Computed values

Calculations on hexagonal GdCl3 with r2SCAN meta-GGA yield an other spins edge below the valence band top of 0.00 eV and an other spins edge above the conduction band bottom of 1.06 eV.